Computed values

B0.5La0.5O0.91N0.39 in contact with GaN; dielectric-dependent PBE0 (remark: a learned potential made the glass); calculated insulator gap: 5.167 eV
wurtzite GaAs in P63mc; r2SCAN meta-GGA (remark: signs depend on the cell's orientation); ions' part of the Pockels coefficient (r33): 0.96 pm/V; ions' part of the Pockels coefficient (r51): -0.27 pm/V; ions' part of the Pockels coefficient (r13): -0.33 pm/V
WSc2Ba3O9 in P-3m1, holes; r2SCAN + spin-orbit coupling; Seebeck coefficient at 600 K (doping 1e+18 per cm³): 810 μV/K; Seebeck coefficient at 600 K (doping 1e+19 per cm³): 612 μV/K; Seebeck coefficient at 600 K (doping 1e+20 per cm³): 414 μV/K; Seebeck coefficient at 600 K (doping 1e+21 per cm³): 223 μV/K
AgGaP2Se6 in P-31c; r2SCAN+rVV10; distance to the next valence band: 0.00 eV
MnTi2P3O12 in R-3c; r2SCAN+U; elastic constant (C11): 242 GPa; elastic constant (C12): 111 GPa; elastic constant (C13): 94.0 GPa; elastic constant (C33): 200 GPa; elastic constant (C44): 58.5 GPa; elastic constant (C14): -3.8 GPa
Tc4ThGe2 in Cmmm; r2SCAN meta-GGA; quadrupole coupling size (Ge): 31.0 MHz; highest NQR line (Ge): 5.17 MHz
C13H10Cl2O3S in P-1; r2SCAN+rVV10; electron effective mass: 7.50 electron masses
Ge3Si5 in P2/m; HSE06 hybrid DFT; calculated widest gap near the Fermi level: 0.991 eV; calculated gap between filled and empty levels: 0.991 eV
InAgP2Se6 in P-31c, F substitutional on Se, under the most favorable growth conditions for the defect; r2SCAN+rVV10 with HSE06 band edges; formation energy with Fermi level at valence band top (charge +1): 0.31 eV; formation energy with Fermi level at valence band top (charge -1): 1.91 eV
PtMn2Nb in P4/mmm; r2SCAN + spin-orbit coupling; orbital moments (spins along c, Pt): 0.036 μB; orbital moments (spins along a, Nb): -0.029 μB; orbital moments (spins along a, Pt): 0.030 μB
rock-salt DySb, conduction-band electrons; HSE06 hybrid DFT; Seebeck coefficient at 600 K (doping 1e+18 per cm³): -9 μV/K; Seebeck coefficient at 600 K (doping 1e+19 per cm³): -9 μV/K; Seebeck coefficient at 600 K (doping 1e+20 per cm³): -10 μV/K; Seebeck coefficient at 600 K (doping 1e+21 per cm³): -16 μV/K
β-Si3N4, Si antisite on the N site paired with a C substitutional on N; r2SCAN meta-GGA; metastable transition level above valence band (+1/0): 0.35 eV; metastable transition level above valence band (0/-1): 4.82 eV; metastable transition level above valence band (-1/-2): 2.94 eV
HfRaF6 in R-3m; r2SCAN meta-GGA; mean Bader charge (Ra): 1.82 e; mean Bader charge (Hf): 2.90 e; mean Bader charge (F): -0.79 e
Sc4CuZn in P4/mmm; r2SCAN meta-GGA; reflectance (450 nm): 44 %; reflectance (550 nm): 52 %; reflectance (633 nm): 49 %; reflectance (650 nm): 48 %
HfCu2F8 in I422; r2SCAN+U; magnetic moment: 0.00 μB per atom
ZnCo5Sc2B2 in P4/mbm; r2SCAN meta-GGA; magnetic moment: 0.03 μB per atom